Computed values

formula; symmetry; case; functional; avg. 1NN radial relaxation around the defect (+ outward, − inward) [angstrom]; largest host-atom relaxation distance [angstrom]
Al3As2Sb; Pm; neutral arsenic vacancy (site 1 of 4), simulation box of 48 atoms; r2SCAN meta-GGA; -0.169; 0.827